Formula, Symmetry, Case, Functional, Remark, Result
Rb2FeI4 (rubidium iron iodide), No. 4, -, r2SCAN+U+rVV10, -, V/N 43.0 Å³ per atom
Sc6Sn2O (scandium tin oxide), No. 164, -, r2SCAN, -, formation energy from the elements -1.16 eV atom⁻¹
Hf2Zr4Sn3C3 (hafnium zirconium tin carbide), No. 15, -, r2SCAN, -, Fermi-level DOS including spin-orbit effects 0.37 per eV per atom
CuNiO2 (copper nickel oxide), No. 12, "(1 0 0) face, 4.8 Å film", LDA, doubtful, electron work function 5.43 eV
HfOS, No. 198, vacant O site (Va_O), r2SCAN with HSE06 band edges, further charges may be stable, number of unpaired electrons (q = +2) 0.00; number of unpaired electrons (q = +1) 1; number of unpaired electrons (q = 0) 0.00
In2TiO5 (indium titanium oxide), No. 62, -, r2SCAN, -, C11 257 GPa; C12 141 GPa; C13 111 GPa; C22 342 GPa; C23 150 GPa; C33 273 GPa
La2Au4Al3Sn intermetallic, No. 115, -, r2SCAN, -, Fermi-level DOS including spin-orbit effects 0.45 per eV per atom
Ti4NiAgAl6 intermetallic, No. 44, "neutral O in an interstitial position (O_i), 24-atom cell", HSE06, -, DOS near EF (about ±0.4 eV) 0.393 states/eV per atom
Ni7SbAs2, No. 139, -, r2SCAN, -, formation energy from the elements -0.18 eV atom⁻¹
C18H17ClO2S, No. 2, -, r2SCAN+rVV10, -, hole effective mass along a direction 12° from [110] 6.4 m_e; hole effective mass along a direction 17° from [1−10] 12 m_e
Sr2Pt3InSn4 intermetallic, No. 115, -, r2SCAN, -, mean Bader charge on strontium atoms 1.43 e; mean Bader charge on platinum atoms -1.37 e; mean Bader charge on indium atoms 0.16 e; mean Bader charge on tin atoms 0.27 e
Cu5ZnO8 (copper zinc oxide), No. 119, "substitutional Cd on the Cu site (Cd_Cu) (4-fold site), 1 in 10", r2SCAN, "doubtful: the cells may be in different spin or electronic states, so their differences needn't come from the stated change", DOS near EF (about ±0.4 eV) 0.396 states/eV per atom; near-EF spin polarization 24.05 %; net magnetic moment of the simulation cell (spin only) 16.56 μ_B
CrGeON, No. 26, -, r2SCAN, -, average electron effective mass 0.55 m_e
RbSeO2Cl, No. 11, -, r2SCAN, -, Rb 4p PDOS per atom integrated over occupied states 6.0; normalized first moment of the occupied Rb 4p projected density of states about the VBM -8.67 eV; Se 4p PDOS per atom integrated over occupied states 2.3; normalized first moment of the occupied Se 4p projected density of states about the VBM -4.56 eV; Cl 3p PDOS per atom integrated over occupied states 5.5; normalized first moment of the occupied Cl 3p projected density of states about the VBM -1.63 eV
Ca2Pd7InP3 (calcium palladium indium phosphide), No. 119, -, r2SCAN, -, C_abs/V of a small sphere in water (400–700 nm) 22 μm²/μm³; C_abs/V of a small sphere in water (700–1350 nm) 6.4 μm²/μm³
Rh3Ir5, P4/mmm, -, r2SCAN, -, shear modulus 209 GPa; E 521 GPa; Poisson's ratio 0.25; crystallographic density Dx 18.8 g cm⁻³; B 341 GPa; elastic anisotropy (universal index) 0.18
CdTe (cadmium telluride), -, substitutional P on the Te site complexed with a vacant Cd site (P_Te–Va_Cd), r2SCAN, the host may rearrange around P_Te–v_Cd(-1); P_Te–v_Cd can rearrange into a lower defect, binding energy of the complex (energy released on pairing) for P_Te′ + Va_Cd^× → (P_Te–Va_Cd)′ 0.24 eV
Rb3Dy2TmO6, C2/m, -, r2SCAN, 4f levels left out, hull distance 2 meV per atom; crystallographic density Dx 6.97 g cm⁻³
YInTe3 (yttrium indium telluride), No. 36, -, HSE06+D3, -, V/N 32.4 Å³ per atom
MnCo4Al2Cd intermetallic, No. 47, -, r2SCAN, -, formation energy from the elements -0.14 eV atom⁻¹
Cu2Ga2TeS3, C2, "N on S's site, site 2b at 0 0.78 0.5, in the growth that favours it most", r2SCAN with HSE06 band edges, -, formation energy ΔEf with the Fermi level at the center of the bandgap 1.68 eV
Ni3Ir7 intermetallic, No. 12, -, r2SCAN, -, Fermi-level DOS including spin-orbit effects 0.99 per eV per atom; E_coh with spin-orbit coupling 5.80 eV atom⁻¹
Ba2Pt3O8 (barium platinum oxide), No. 12, -, r2SCAN, -, average Bader volume of Ba 26.0 Å³; average Bader volume of Pt 13.5 Å³; average Bader volume of O 13.4 Å³
L12 PdCu3, No. 221, -, r2SCAN, -, average Bader volume of Pd 15.6 Å³; average Bader volume of Cu 11.3 Å³